First-principles data

## HgMgC4N4S4 in I-4, #82
PBEsol results
unit cell volume: 587.2 Å³
number of atoms in the cell: 28

## HgCr2S4 in Fd-3m
LDA results
unit cell volume (56 atoms): 1014 Å³

## VPtGe in P21/m, #11
vdW-DF-cx results
unit cell volume: 87.39 Å³
number of atoms in the cell: 6

## Cu4Ge in P4/nbm
r2SCAN results
unit cell volume: 133.6 Å³
number of formula units Z: 2

## TaAs (tantalum arsenide) in I41md, #109
PET-OMat-S (machine-learned potential) results
unit cell volume (Z = 4): 141.1 Å³
volume per atom: 17.64 Å³

## Ge3Sn3N8 in Pm, #6
PBE results
unit cell volume: 207.7 Å³
number of formula units Z: 1

## Sr2TbRuO6 in P21/c, #14
r2SCAN results
unit cell volume: 275.8 Å³
number of formula units Z: 2

## KHg2 in Imma, #74
PET-OMAD-S (machine-learned potential) results
unit cell volume (12 atoms): 359.7 Å³

## In3N2P in Imm2, #44
r2SCAN+D4 results
unit cell volume: 219.7 Å³
number of atoms in the cell: 12

## YAgTe2 in Pmm2, #25
PBEsol results
unit cell volume: 108.6 Å³
number of formula units Z: 1
volume per atom: 27.14 Å³

## PbSnS2 in P21/m, #11
LDA results
unit cell volume: 189.1 Å³
number of formula units Z: 2

## rock-salt scandium nitride in Fm-3m, #225
LDA results
unit cell volume: 86.85 Å³
number of atoms in the cell: 8

## MgAs2O4 in P21/c, #14
r2SCAN results
unit cell volume (Z = 4): 413.6 Å³

## MgRh6Si4 in P-6m2, #187
SOGGA results
unit cell volume (11 atoms): 151.8 Å³

## Lu2NiPt in Amm2, #38
r2SCAN results
unit cell volume (8 atoms): 157.8 Å³
volume per atom: 19.73 Å³

## PtV2Ge4 in R-3m, #166
MACE-MPA-0 (machine-learned potential) results
unit cell volume (hexagonal axes, 21 atoms): 354.4 Å³